## C4H4Cl4O3 in P2_1/c
r2SCAN+rVV10 results
energy above the convex hull: 366 meV per atom
cohesive energy of the solid: 3.98 eV/atom
mass per unit volume: 1.97 g/cm3

## Ca1 Cl2 F2 Sr1 in P4/nmm
DFT (r2SCAN) results
energy above the convex hull: 11 meV per atom
cohesive energy of the solid: 4.93 eV/atom
mass per unit volume: 3.55 g/cm3